PBEsol gives monoclinic scandium zirconium tantalum nitride Sc$_2$ZrTaN$_4$ (P2/m, No. 10) a formation energy of -1.90 eV per atom.
r2SCAN+rVV10 predicts that the rhombohedral Al$_2$O$_3$ (0001)/orthorhombic Sb$_2$Se$_3$ (100) interface has a work of separation of 0.39 J/m², a shortest distance across of 2.56 Å and an interface dipole of 0.65 eV.
r2SCAN+rVV10 and r2SCAN predicts that SrCd2Sb2 (P-3m1) has a mean longitudinal polar phonon of 20 meV.
OFR2 gives tetragonal lanthanum platinum arsenide LaPtAs (I4$_1$md, No. 109) (+3% biaxial strain in the (110) plane, other dimensions held) a density of states within about 0.2 eV of the Fermi level of 0.468 states/eV per atom, an energy relative to the unstrained cell of 30.67 meV/atom and a mean in-plane stress, positive in tension of 6.979 GPa.
r²SCAN predicts that monoclinic strontium osmium oxide Sr$_7$Os$_4$O$_{19}$ (C2/m, No. 12) (at 300 K) has a frequency below which heat is carried in 100 nm grains (50%) of 57 cm-1 and a frequency below which heat is carried in 100 nm grains (90%) of 214 cm-1.
HSE06 gives orthorhombic Ca$_2$MgAsSb (Cmc2$_1$, No. 36) (at 2 GPa) a calculated band gap of 1.60 eV.
r²SCAN predicts that orthorhombic PbGaO(BO$_3$) (Pnma, No. 62) has a bulk over shear modulus of 1.91, a longitudinal sound speed of 4.42 km/s, a transverse sound speed of 2.45 km/s, a mean sound speed of 2.73 km/s, a Debye temperature of 353 K and a minimum lattice thermal conductivity of 0.97 W/(m K).
PBEsol predicts that tetragonal CuNi$_2$Co$_3$ intermetallic (P4/mmm, No. 123) has a volume of 10.6 Å³ per atom.
r²SCAN gives Al2GeS (I-42d) an energy above hull of 41 meV/atom, a cohesive energy of 4.01 eV/atom and a density of 3.01 g/cm³.
r²SCAN predicts that tetragonal Zr$_3$Ru$_2$In intermetallic (P4/mmm, No. 123) has a plasma frequency of 3.22 eV, a rms Fermi velocity of 4.35 ×10⁵ m/s, a resistivity times mean free path of 22.0 ×10⁻¹⁶ Ω m², a lowest plasma frequency of 3.08 eV, a highest plasma frequency of 3.47 eV and a resistivity times mean free path along best axis of 18.4 ×10⁻¹⁶ Ω m².
r²SCAN predicts that orthorhombic In$_6$GaSn$_5$ intermetallic (Immm, No. 71) has a field gradient Vzz (Ga) of -2.29 ×10²¹ V/m², a field gradient's asymmetry (Ga) of 0.84, a quadrupole coupling size (Ga) of 9.48 MHz and a highest NQR line (Ga) of 5.27 MHz.
r²SCAN gives recoil-free γ-ray resonance absorption by iridium-193 in trigonal scandium titanium iridium oxide ScTiIrO$_6$ (P-31c, No. 163) an isomer shift against Ir metal (Ir) of -0.26 mm/s.
r²SCAN predicts that CoSiGe (P4/mbm) (1 + 1 superlattice) has a formation energy of -0.06 eV per atom.
vdW-DF-cx gives TaWMoN3 (R3) a density of states within about 0.2 eV of the Fermi level of 0.489 states/eV per atom.
r2SCAN+U gives triclinic lithium molybdenum oxide LiMo$_2$O$_6$ (P-1, No. 2) a volume of 11.2 Å³ per atom.
r2SCAN+rVV10 predicts that orthorhombic BaSrMgSbP (Cmc2$_1$, No. 36) has an elastic constant (C11) of 83.4 GPa, an elastic constant (C12) of 28.7 GPa, an elastic constant (C13) of 27.8 GPa, an elastic constant (C22) of 62.2 GPa, an elastic constant (C23) of 21.7 GPa and an elastic constant (C33) of 62.8 GPa.
r²SCAN predicts that tetragonal ScHfZrIn intermetallic (P4/nmm, No. 129) has a bulk modulus of 88 GPa.
r²SCAN gives the orthorhombic Nb$_7$B$_4$C$_4$(001) surface (Immm, No. 71) (terminated by NbC over NbC and Nb) a work function of 3.15 eV.
r2SCAN shifted to the HSE06 gap gives monoclinic Cs$_3$Sr(AsO$_4$)$_2$ (C2/m, No. 12) a refractive index at 589 nm (along b) of 1.71, a refractive index at 589 nm (at 26° from c) of 1.73 and a refractive index at 589 nm (at 35° from a) of 3.51.
r2SCAN+rVV10 predicts that the (0001) surface of Sb2Se (P-3m1) (ending in Sb over Sb and Se) has a surface energy of 0.24 J/m².
r²SCAN predicts that cubic LiPtAl$_2$ intermetallic (Fm-3m, No. 225) has a mean interband ε2 from 800 to 2500 nm of 12.
r2SCAN+rVV10 gives the tetragonal AgInS$_2$ (101)/rhombohedral InSe (0001) interface a work of separation of 0.24 J/m², a shortest distance across of 3.18 Å and an interface dipole of 0.21 eV.
r²SCAN predicts that tetragonal nickel zinc carbide Ni$_6$Zn$_2$C (P4/mmm, No. 123) has an elastic constant (C11) of 352 GPa, an elastic constant (C12) of 111 GPa, an elastic constant (C13) of 160 GPa, an elastic constant (C33) of 254 GPa, an elastic constant (C44) of 108 GPa and an elastic constant (C66) of 68.5 GPa.
r²SCAN predicts that tetragonal Zr$_2$HgGa intermetallic (P4/mmm, No. 123) has a density of 9.480 g/cm³, a mean distance to the nearest neighbour of 2.952 Å, a lattice constant a of 3.064 Å, a lattice constant c of 8.450 Å and a mean distance from the Ga site to its 12 nearest neighbours of 2.964 Å.
r²SCAN predicts that triclinic RbC$_2$N$_7$O$_6$ (P-1, No. 2) has a hole mass (at 4° from [110]) of 6.1 m_e and a hole mass (at 18° from [1−10]) of 34 m_e.
r²SCAN gives MgNbRuAl (F-43m) a shear modulus (Hill average) of 75.36 GPa, a Young's modulus (Hill average) of 196.3 GPa, an elastic constant C11 of 223.0 GPa, an elastic constant C12 of 137.3 GPa and an elastic constant C44 of 110.0 GPa.
HSE06 predicts that cubic lithium cobalt silicide LiCo$_2$Si (Fm-3m, No. 225) has a lowest optical phonon at the zone centre (negative if imaginary) of 300.0 cm⁻¹.
r²SCAN gives monoclinic potassium sodium rhodium fluoride K$_3$Na$_2$RhF$_9$ (C2/m, No. 12) a mean Bader basin volume (K) of 19.9 Å³, a mean Bader basin volume (Na) of 7.7 Å³, a mean Bader basin volume (Rh) of 10.4 Å³ and a mean Bader basin volume (F) of 16.0 Å³.
HSE06 predicts that monoclinic CdAsO$_2$F (P2$_1$/m, No. 11) has a calculated least direct gap of 3.49 eV and a calculated band gap with spin-orbit coupling of 3.43 eV.
r2SCAN+DMFT at 600 K with a fixed double counting predicts that hexagonal iron indium germanide Fe$_3$InGe$_2$ (P6/mmm, No. 191) has a daylight transmittance of a metal's 10 nm film by DMFT of 28 %, a paramagnet's gap in DMFT's optics of 0.0 eV, a weight of the conductivity under 0.5 eV by DMFT, as a share of the bands' of 68 %, an absorption coefficient at 5000 nm by DMFT of 28.1 per μm, a reflectance at 5000 nm by DMFT of 82 % and a solar absorptance of a flat surface by DMFT of 47.1 %.
r2SCAN+rVV10 gives the orthorhombic Ag$_3$Sn (001)/cubic RbCl (100) interface (remark: this method failed a lab check: work of separation) a work of separation of 0.36 J/m².
r2SCAN+U+rVV10 predicts that CoMoF7 (P21) has a density of 4.27 g/cm³ and an energy above competing phases of 60 meV/atom.